Computed values

crystal & symmetry & method & net magnetic moment [μB per formula unit] \\
\hline
Cu3HgSe4 & P-43m & r²SCAN & 0.00 \\